Simulation summary

r2SCAN+rVV10 with HSE06 band edges gives the 2D heterostructure YOBr/MoTe2 (remark: this method failed a lab check: barrier for holes) a ΔE_v (MoTe2 relative to YOBr) of 2.98 eV.
r2SCAN+rVV10 with HSE06 band edges gives the 2D heterostructure YOBr/antimonene (remark: this method failed a lab check: barrier for holes) a ΔE_v (antimonene relative to YOBr) of 3.21 eV.
r2SCAN+rVV10 with HSE06 band edges gives the 2D heterostructure SbI3/SnS (remark: this method failed a lab check: barrier for holes) a ΔE_v (SnS relative to SbI3) of 1.313 eV.
r2SCAN+rVV10 with HSE06 band edges gives the 2D heterostructure ZrS2/WSe2 (remark: this method failed a lab check: barrier for holes) a ΔE_v (WSe2 relative to ZrS2) of 1.68 eV.
r2SCAN+rVV10 with HSE06 band edges gives CdI2 on Bi2Te2S (remark: this method failed a lab check: barrier for holes) a ΔE_v (Bi2Te2S relative to CdI2) of 1.024 eV.
r2SCAN+rVV10 with HSE06 band edges gives the 2D heterostructure In2Se3-tet/HfS3 (remark: this method failed a lab check: barrier for holes) a ΔE_v (HfS3 relative to In2Se3-tet) of -1.060 eV.
r2SCAN+rVV10 with HSE06 band edges gives MgI2 on InSe (remark: this method failed a lab check: barrier for holes) a ΔE_v (InSe relative to MgI2) of 0.305 eV.
r2SCAN+rVV10 with HSE06 band edges predicts that the 2D heterostructure MoSeTe/MoSi2N4 (remark: this method failed a lab check: barrier for holes) has a ΔE_v (MoSi2N4 relative to MoSeTe) of -1.033 eV.
r2SCAN+rVV10 with HSE06 band edges gives the 2D heterostructure PbI2/PtSTe (remark: this method failed a lab check: barrier for holes) a ΔE_v (PtSTe relative to PbI2) of 1.82 eV.
r2SCAN+rVV10 with HSE06 band edges gives the 2D heterostructure HfS2/MoO3 (remark: unreliable, as it has next to no gap; this method failed a lab check: barrier for holes) a ΔE_v (MoO3 relative to HfS2) of -2.485 eV.
r2SCAN+rVV10 with HSE06 band edges gives the 2D heterostructure WSeS/WSeTe (remark: this method failed a lab check: barrier for holes) a ΔE_v (WSeTe relative to WSeS) of 1.173 eV.
r2SCAN+rVV10 with HSE06 band edges predicts that the 2D heterostructure W0.5Mo0.5Se2/antimonene (remark: this method failed a lab check: barrier for holes) has a ΔE_v (antimonene relative to W0.5Mo0.5Se2) of 0.533 eV.